DFT results

With N12, we obtain for Na2MgSiSe4 (I-42m) a unit cell volume (Z = 2) of 363.3 Å³.

With r²SCAN, we obtain for K2WO4 (C2/m) a unit cell volume of 511.3 Å³ and a number of formula units Z of 4.

Calculations on CrCuIn2S4 (Amm2) with LDA yield a conventional cell volume (16 atoms) of 343.4 Å³.

Calculations on titanium dichloride (TiCl2) (Fmm2) with MACE-MPA-0+D3(BJ) (machine-learned potential) (remark: doubtful: it relaxed to a cell whose proportions differ from the given one's by over 8%) yield a conventional cell volume (12 atoms) of 249.8 Å³.

With r²SCAN, we obtain for Al2GaInO6 (C2/c) a volume of the unit cell (40 atoms) of 463.2 Å³ and a volume per atom of 11.58 Å³.

Calculations on VCd12 (Im-3) with r²SCAN yield a conventional cell volume (Z = 2) of 560.6 Å³.

Calculations on Al7Ge2 (R-3m) with r²SCAN yield a unit cell volume (hexagonal axes) of 447.7 Å³ and a number of atoms in the cell of 27.

With LDA, we obtain for NiCoWMn (Fmmm) a unit cell volume of 358.8 Å³ and a number of formula units Z of 8.

With r²SCAN, we obtain for U3SrCs4O12 (Im-3m) a volume of the unit cell (Z = 2) of 705.2 Å³.

Calculations on cadmium chromate (CdCrO4) (Pmn21) with r2SCAN+U yield a unit cell volume (12 atoms) of 161.6 Å³.

Calculations on MoWB (Cmcm) with r²SCAN yield a unit cell volume (12 atoms) of 146.5 Å³ and a volume per atom of 12.21 Å³.

With r²SCAN, we obtain for NiCo2Fe (P4/mmm) a unit-cell volume of 43.77 Å³ and a number of formula units Z of 1.

Calculations on SnGe (F-43m) with GGA-PBEsol yield a unit cell volume (8 atoms) of 230.5 Å³.

Calculations on SnZnCs2Te4 (I-42m) with LDA yield a cell volume V of 568.6 Å³, a number of atoms in the cell of 16 and a volume per atom of 35.54 Å³.

Calculations on titanium carbide (TiC) (P3m1) with PET-MAD-S 1.6 (machine-learned potential) yield a unit cell volume (Z = 5) of 113.2 Å³.

Calculations on IrLaCa2Ba (P4/mmm) with optB88-vdW yield a unit cell volume (5 atoms) of 181.4 Å³.